## Cs3K2OsO6 in C2/m
r²SCAN results
energy above the convex hull: 12 meV atom⁻¹
cohesive energy: 3.90 eV atom⁻¹
electronic DOS g(EF): 0.28 per eV per atom
band-structure Sommerfeld coefficient γ_band: 7.9 mJ/(mol K²)
theoretical density: 5.42 g/cm3
formation enthalpy with spin-orbit coupling: -1.493 eV atom⁻¹

## AgBi2S3Cl in P21/m
r²SCAN results
S_vib(50 K): 56.0 J/(mol K)
S_vib(100 K): 126.0 J/(mol K)
S_vib(200 K): 225.4 J/(mol K)
S_vib(298 K): 290.5 J/(mol K)
S_vib(600 K): 409.5 J/(mol K)
S_vib(1000 K): 497.7 J/(mol K)

## Cs3LiSc2Cl9 in P-3m1
r2SCAN+rVV10 results
energy above the convex hull: 16 meV atom⁻¹
cohesive energy: 4.03 eV atom⁻¹
electronic DOS g(EF): 0.25 per eV per atom
band-structure Sommerfeld coefficient γ_band: 8.8 mJ/(mol K²)
theoretical density: 3.38 g/cm3

## Y2Ni3RuGe4 in P-4m2
r²SCAN results
energy above the convex hull: 0.0 meV atom⁻¹
cohesive energy: 5.12 eV atom⁻¹
electronic DOS g(EF): 0.34 per eV per atom
band-structure Sommerfeld coefficient γ_band: 8.1 mJ/(mol K²)
theoretical density: 7.69 g/cm3

## La6Si2ON in Fm-3m
r²SCAN results
energy above the convex hull: 85 meV atom⁻¹
cohesive energy: 5.28 eV atom⁻¹
electronic DOS g(EF): 0.71 per eV per atom
band-structure Sommerfeld coefficient γ_band: 16.8 mJ/(mol K²)
theoretical density: 6.17 g/cm3

## cubic Laves phase EuPd2
r²SCAN results
energy above the convex hull: 0.0 meV atom⁻¹
cohesive energy: 4.21 eV atom⁻¹
electronic DOS g(EF): 0.62 per eV per atom
band-structure Sommerfeld coefficient γ_band: 4.38 mJ/(mol K²)
theoretical density: 10.36 g/cm3

## Ni5Al3 with Cu on 5 of 15 Ni sites and Sb on 1 of 9 Al sites
r²SCAN results
remark: it fails the test of stability
volume change relative to the constituent elements: -10.5 %
enthalpy of formation: -0.411 eV/atom
signed distance to the convex hull of competing phases (negative if stable): 0.069 eV/atom

## orthorhombic BaCu2S2
r²SCAN results
constant-volume heat capacity (Cv, 50 K): 46.0 J/(mol K)
constant-volume heat capacity (Cv, 100 K): 84.5 J/(mol K)
constant-volume heat capacity (Cv, 200 K): 111.0 J/(mol K)
constant-volume heat capacity (Cv, 298 K): 118.0 J/(mol K)
constant-volume heat capacity (Cv, 600 K): 123.0 J/(mol K)
constant-volume heat capacity (Cv, 1000 K): 124.0 J/(mol K)

## LiCuO2 in C2/m
r²SCAN results
constant-volume heat capacity (Cv, 50 K): 7.6 J/(mol K)
constant-volume heat capacity (Cv, 100 K): 26.8 J/(mol K)
constant-volume heat capacity (Cv, 200 K): 58.0 J/(mol K)
constant-volume heat capacity (Cv, 298 K): 75.2 J/(mol K)
constant-volume heat capacity (Cv, 600 K): 92.0 J/(mol K)
constant-volume heat capacity (Cv, 1000 K): 96.8 J/(mol K)

## In6WO12 in R-3
r2SCAN, harmonic results
vibrational contribution to the entropy at 298 K using the r²SCAN functional: 405 J/(mol K)
r2SCAN maximum zone-center phonon frequency without the nonanalytic correction: 819 cm^-1
phonon ω_min (r2SCAN, negative if imaginary, else 0): 0 cm^-1
minimum optical phonon frequency at q = 0 (r2SCAN, imaginary given as negative): 92 cm^-1
r²SCAN mean phonon frequency: 335 cm^-1
zero-point energy (ZPE) calculated with r2SCAN: 62.3 meV atom⁻¹

## Y2ScCBi in P4/mmm
r²SCAN results
energy above the convex hull: 71 meV atom⁻¹
cohesive energy: 5.13 eV atom⁻¹
electronic DOS g(EF): 0.61 per eV per atom
band-structure Sommerfeld coefficient γ_band: 7.15 mJ/(mol K²)
theoretical density: 6.63 g/cm3
formation enthalpy with spin-orbit coupling: -0.679 eV atom⁻¹

## LiBC2O4F2·2H2O in P21/c
r2SCAN+rVV10 results
S_vib(50 K): 26 J/(mol K)
S_vib(100 K): 72 J/(mol K)
S_vib(200 K): 160 J/(mol K)
S_vib(298 K): 238 J/(mol K)
S_vib(600 K): 419 J/(mol K)
S_vib(1000 K): 582 J/(mol K)

## Cs2ThF6 in Immm
r²SCAN results
constant-volume heat capacity (Cv, 50 K): 74.7 J/(mol K)
constant-volume heat capacity (Cv, 100 K): 133.2 J/(mol K)
constant-volume heat capacity (Cv, 200 K): 187.2 J/(mol K)
constant-volume heat capacity (Cv, 298 K): 205.2 J/(mol K)
constant-volume heat capacity (Cv, 600 K): 219.6 J/(mol K)
constant-volume heat capacity (Cv, 1000 K): 222.3 J/(mol K)

## Y2PdAg in Fm-3m
PBEsol+DMFT results
remark: doubtful: the k-mesh, or the interpolation on it, may be too coarse
linear specific heat coefficient γ: 7.604 mJ/(mol K²)

## amorphous W67Si33
r²SCAN results
remark: a learned potential made the glass
vibrational entropy S_vib at 300 K: 3.79 k_B per atom
zero-point vibrational energy (ZPVE): 38.1 meV atom⁻¹

## AgGaTe2 (silver gallium telluride) in P-4m2
r2SCAN+rVV10 results
S_vib(50 K): 40.0 J/(mol K)
S_vib(100 K): 84.0 J/(mol K)
S_vib(200 K): 143.6 J/(mol K)
S_vib(298 K): 181.6 J/(mol K)
S_vib(600 K): 250.4 J/(mol K)
S_vib(1000 K): 300.8 J/(mol K)
experiment: AgGaTe2 (I-42d): standard entropy = 186.8 J/(mol K) (298 K, EMF)

## TiRuNiZn in Pmmm
PBEsol+DMFT results
linear specific heat coefficient γ: 2.244 mJ/(mol K²)

## Fe3Mo3Ge2 in R32
PBEsol+DMFT results
linear specific heat coefficient γ: 42.504 mJ/(mol K²)

## CaNiSn2 in P21/m
r²SCAN results
energy above the convex hull: 10 meV atom⁻¹
cohesive energy: 3.79 eV atom⁻¹
electronic DOS g(EF): 0.42 per eV per atom
band-structure Sommerfeld coefficient γ_band: 3.92 mJ/(mol K²)
theoretical density: 6.09 g/cm3
formation enthalpy with spin-orbit coupling: -0.475 eV atom⁻¹

## SrPd2Sb2 in P21/m
r²SCAN results
energy above the convex hull: 0.0 meV atom⁻¹
cohesive energy: 3.85 eV atom⁻¹
electronic DOS g(EF): 0.41 per eV per atom
band-structure Sommerfeld coefficient γ_band: 4.80 mJ/(mol K²)
theoretical density: 7.69 g/cm3
formation enthalpy with spin-orbit coupling: -0.823 eV atom⁻¹
experiment: SrPd2Sb2 (CaBe2Ge2 type, low-temperature superconducting phase (LSP), P4/nmm): Sommerfeld coefficient = 13.1 mJ/(mol K²) (polycrystal, specific heat)

## ScNbIr2Bi2 in Pmn21
r²SCAN results
S_vib(50 K): 24.6 J/(mol K)
S_vib(100 K): 78.0 J/(mol K)
S_vib(200 K): 162.0 J/(mol K)
S_vib(298 K): 217.8 J/(mol K)
S_vib(600 K): 319.8 J/(mol K)
S_vib(1000 K): 395.4 J/(mol K)

## alpha-SrCr2O4
r2SCAN+U results
constant-volume heat capacity (Cv, 50 K): 14.0 J/(mol K)
constant-volume heat capacity (Cv, 100 K): 42.7 J/(mol K)
constant-volume heat capacity (Cv, 200 K): 99.4 J/(mol K)
constant-volume heat capacity (Cv, 298 K): 130.9 J/(mol K)
constant-volume heat capacity (Cv, 600 K): 161.7 J/(mol K)
constant-volume heat capacity (Cv, 1000 K): 169.4 J/(mol K)

## Si67C6N7H20 glass (at.%, 2.205 g/cm3)
r2SCAN+rVV10 results
remark: a learned potential made the glass; the alloy has partly unmixed
vibrational entropy S_vib at 300 K: 1.95 k_B per atom
zero-point vibrational energy (ZPVE): 109 meV atom⁻¹

## AuAsSe in P1
r²SCAN results
energy above the convex hull: 107 meV atom⁻¹
cohesive energy: 2.96 eV atom⁻¹
electronic DOS g(EF): 0.22 per eV per atom
band-structure Sommerfeld coefficient γ_band: 1.53 mJ/(mol K²)
theoretical density: 8.57 g/cm3
formation enthalpy with spin-orbit coupling: -0.022 eV atom⁻¹